Computed values

O3Rb4Sn (No. 61)
functional: HSEsol
theoretical minimum direct energy gap: 2.91 eV
theoretical band gap including spin-orbit coupling: 2.87 eV
calculated density: 4.45 g/cm3
energy relative to the most stable decomposition products: 6 meV atom⁻¹

Sb3Se2 (No. 166), neutral vacancy on the Sb sublattice (3-fold site), 35-atom supercell
functional: rVV10
electronic density of states near the Fermi level (within about 0.4 eV): 0.475 states/eV per atom

O6PbSr2Zr (No. 146)
functional: DFT-PBEsol
calculated density: 6.652 g/cm3
⟨d_NN⟩: 2.168 Å
cell length a: 5.875 Å
c-axis length: 14.27 Å
average nearest-neighbor distance around Sr (CN = 6): 2.627 Å

Nb2Ni12P7 (P-6)
functional: DFT (r2SCAN)
small-sphere absorption in water over the 400–700 nm range: 14 μm²/μm³
small-sphere absorption in water over the 700–1350 nm range: 4.7 μm²/μm³